Simulation summary

Calculations on ordered Mg0.125Zn0.875Se (F-43m, No. 216) with ensemble Monte Carlo (on r2SCAN's valleys corrected by HSE06) yield a fall of the electrons' velocity between the field of its maximum and twice that field of 32 %, a maximum drift velocity of electrons of 1.83 10⁷ cm/s, a field at which electrons reach 90% of their maximum velocity of 27 kV/cm, an electron mobility along the field by Monte Carlo of 750 cm²/(V s), a field at the electrons' peak velocity of 35 kV/cm and a mean energy of electrons at 100 kV/cm of 1.139 eV.